Computed values

orthorhombic Eu(SeO<sub>3</sub>)Cl [Pnma] by r2SCAN → gap slope with pressure 16.4 meV/GPa, theoretical gap slope with log volume -0.51 eV, theoretical least direct gap slope with log volume -0.52 eV, log moment slope with log volume 0.04, hydrostatic bulk modulus 31.3 GPa
triclinic ordered Sb<sub>2</sub>Se<sub>2.25</sub>S<sub>0.75</sub> [P-1] by r2SCAN+rVV10 → gap slope with pressure -25.8 meV/GPa, theoretical gap slope with log volume 0.61 eV, theoretical least direct gap slope with log volume 0.74 eV, hydrostatic bulk modulus 23.7 GPa
tetragonal MgFe<sub>3</sub>Cr<sub>8</sub>O<sub>16</sub> [P-4m2] by r2SCAN+U → gap slope with pressure -2.9 meV/GPa, theoretical gap slope with log volume 0.56 eV, log moment slope with log volume 0.21, hydrostatic bulk modulus 191 GPa